{"formula": "trigonal AlSiAsSe", "sg": "P3m1, No. 156", "case": "T = 600 K", "xc": "r2SCAN+rVV10", "frequency below which phonons contribute 50% of κ_L [1/cm]": 69, "frequency below which phonons contribute 90% of κ_L [1/cm]": 127}
{"formula": "inverse spinel Mg2SnO4", "sg": "Imma, No. 74", "xc": "r²SCAN", "splitting of the top two valence bands [eV]": 0.00}
{"formula": "triclinic LiLa2CrO6", "sg": "P-1, No. 2", "xc": "r2SCAN+U", "electron band mass [m_e]": 8.60}
{"formula": "hexagonal GdScH2Br4", "sg": "P-6m2, No. 187", "xc": "r2SCAN+rVV10", "enthalpy of formation [eV/atom]": -1.61}
{"formula": "monoclinic Cu2CdGeSe3S", "sg": "Cm, No. 8", "case": "valence-band holes", "xc": "r2SCAN + spin-orbit coupling", "remark": "The undoped crystal's own electrons and holes change the coefficient by 10 μV/K or more up to 10¹⁹ per cm³ at 600 K and up to 10²⁰ at 900 K, and the second set's often at heavier doping and lower temperature too. Those values, of which some even have their sign reversed, hang on the gap, and on giving electrons and holes the same relaxation time. r2SCAN usually makes a gap too narrow. HSE06 gives these bands a gap of 0.97 eV", "maximum power factor per unit relaxation time (PF/τ) at 300 K [×10¹⁰ W/(m K² s)]": 15, "maximum power factor per unit relaxation time (PF/τ) at 600 K [×10¹⁰ W/(m K² s)]": 43, "maximum power factor per unit relaxation time (PF/τ) at 900 K [×10¹⁰ W/(m K² s)]": 71}
{"formula": "KNaNb2Te4", "sg": "Pnnm", "xc": "r2SCAN+rVV10", "enthalpy of formation [eV/atom]": -0.77}
{"formula": "Ag2Cu3In", "sg": "P3m1", "xc": "vdW-DF2", "N(E) within ~0.4 eV of E_F [states/eV per atom]": 0.307}
{"formula": "C16H14CdN6", "sg": "P21/c", "xc": "r2SCAN+rVV10", "shortest C–H distance [Å]": 1.08, "shortest C–N distance [Å]": 1.34, "minimum C–C interatomic distance [Å]": 1.38, "shortest Cd–N distance [Å]": 2.32}
{"formula": "a-SiB1.15C0.35 (ρ = 2.492 g/cm³)", "xc": "r2SCAN+rVV10", "remark": "a learned potential made the glass", "harmonic lattice specific heat C_V at 500 K [J/(g K)]": 1.14, "harmonic lattice specific heat C_V at 600 K [J/(g K)]": 1.21}
{"formula": "tetragonal Sr2PdCu3Sn4", "sg": "P-4m2, No. 115", "xc": "r²SCAN", "ρ [g/cc]": 7.00}
{"formula": "rhombohedral As2Te2S", "sg": "R-3m, No. 166", "case": "one arsenic and one tellurium atom with their lattice sites swapped, charge: 0", "xc": "r2SCAN+rVV10", "defect formation energy E_form of a closely spaced antisite pair [eV]": 0.52}
{"formula": "monoclinic AgBeCl3", "sg": "P21/c, No. 14", "xc": "r2SCAN+rVV10", "principal component of the electric field gradient at the silver site [×10²¹ V/m²]": 8.47, "η_Q(Ag)": 0.95, "principal component of the electric field gradient at the beryllium site [×10²¹ V/m²]": -0.28, "η_Q(Be)": 0.90, "size of the Be NMR quadrupolar coupling C_Q [MHz]": 0.363, "highest zero-field quadrupole resonance frequency of the Be nuclei [MHz]": 0.205}
{"formula": "cubic SnTiO3", "case": "relaxed from Pm-3m", "xc": "SevenNet-l3i5+D3(BJ) (machine-learned potential)", "V/N [Å^3/atom]": 12.1}
{"formula": "Ni3Cu/amorphous ZrO2 stack", "xc": "r2SCAN with HSE06 band edges", "remark": "a learned potential made the glass; doubtful", "Φ_Bp [eV]": 3.618}
{"formula": "monoclinic AlTi3O6", "sg": "Cc, No. 9", "xc": "r²SCAN", "enthalpy of formation [eV/atom]": -3.15}
{"formula": "KNbO3/CaHfO3 (substrate: SrTiO3(001))", "xc": "a dielectric-dependent hybrid + spin-orbit coupling", "remark": "this method failed a lab check: barrier for electrons", "conduction band offset ΔE_c (positive if lower in KNbO3) [eV]": 3.525}
{"formula": "orthorhombic Mo3Mn3B8", "sg": "Pmm2, No. 25", "xc": "r²SCAN", "shear modulus μ [GPa]": 197, "E-modulus [GPa]": 475, "transverse contraction ratio": 0.20, "ρ [g/cc]": 7.21, "hydrostatic bulk modulus [GPa]": 265, "universal anisotropy index A^U": 0.05}
{"formula": "Si0.15Sb0.09Te0.76 glass", "xc": "r2SCAN+rVV10", "remark": "a learned potential made the glass", "harmonic lattice specific heat C_V at 500 K [J/(g K)]": 0.219, "harmonic lattice specific heat C_V at 600 K [J/(g K)]": 0.220}
{"formula": "K4La3PrS8", "sg": "R-3m", "xc": "r2SCAN+rVV10 shifted to the HSE06 gap", "ordinary-ray index of refraction at a wavelength of 589 nm": 2.30, "RI at 589 nm (along c)": 2.15}
{"formula": "CsCl-type BaSe(111)", "case": "top layer half a layer of Ba, then Se, from the bulk band edges", "xc": "HSE06", "surface ionisation energy [eV]": 3.95, "lab value": "BaSe (cubic, Fm-3m): surface ionisation energy 4.7 eV (298 K, photoelectric threshold)"}
{"formula": "Ag3PSe4", "sg": "Pmn21", "case": "Ni substituting for Ag (site 2 of 2), 1 in 12", "xc": "r2SCAN+rVV10", "computed maximum gap around the Fermi energy [eV]": 0.499, "computed gap between the highest occupied and lowest unoccupied levels [eV]": 0.499}
{"formula": "tetragonal Cu2CdO4", "sg": "I41/a, No. 88", "case": "Hg-for-Cd substitution (Hg_Cd), 1 out of 4", "xc": "HSE06", "substitution energy [eV]": 2.08}
{"formula": "rhombohedral LiTaO3", "case": "Ag diffusing interstitially, q = +1", "xc": "r²SCAN", "migration barrier for 3D percolation [eV]": 1.98}
{"formula": "Sc3Co2Ge3", "sg": "Cmcm", "xc": "r²SCAN", "magnetic moment per atom [μB/atom]": 0.00}
{"formula": "monoclinic Pd2Au6Bi", "sg": "C2/m, No. 12", "xc": "r²SCAN", "unscreened Drude plasma frequency ħω_p [eV]": 5.08, "lowest principal unscreened plasma frequency [eV]": 4.34, "Q_LSP (−ε′/ε″) at 633 nm": 0.56, "absorptance averaged over the solar spectrum in the opaque limit [%]": 32, "daylight transmittance of a 10 nm film [%]": 28, "energy width ΔE of the hyperbolic window [eV]": 0.00}
{"formula": "hexagonal ordered Mg0.5Zn1.5Pt", "sg": "P6/mmm, No. 191", "xc": "HSE06", "minimum optical phonon frequency ω_min at the Γ point (imaginary modes negative) [1/cm]": 39.97}
{"formula": "BaP4O11", "sg": "P21/c", "xc": "r²SCAN", "splitting of the top two valence bands [eV]": 0.00}
{"formula": "hexagonal La3NbSb5", "sg": "P63/mcm, No. 193", "xc": "PET-OMat-S (machine-learned potential)", "enthalpy of formation [eV/atom]": -0.92}
{"formula": "Rb2P2S6", "sg": "Immm", "xc": "AFQMC on cohesion (with the RPA's size correction)", "cohesive energy from auxiliary-field quantum Monte Carlo [eV/atom]": 3.492, "relative correlation contribution to the cohesive energy [%]": 48}
{"formula": "hexagonal ThFe3Ni2", "sg": "P6/mmm, No. 191", "xc": "r2SCAN with spin-orbit coupling, self-consistent", "MCA constant K from self-consistent r2SCAN calculations [MJ/m³]": -2.48, "magnetocrystalline anisotropy energy (MAE) per magnetic atom from self-consistent r²SCAN calculations [meV]": -0.460}
{"formula": "cubic SrPo", "sg": "Fm-3m, No. 225", "xc": "HSE06+D3", "magnetic moment per atom [μB/atom]": 0.00}
{"formula": "skutterudite CoAs3", "sg": "Im-3", "case": "on the r2SCAN structure", "xc": "r2SCAN0", "computed smallest direct gap [eV]": 1.48, "lab value": "band gap 0.18 eV (skutterudite, polycrystal, hot-pressed, thermal gap from resistivity)"}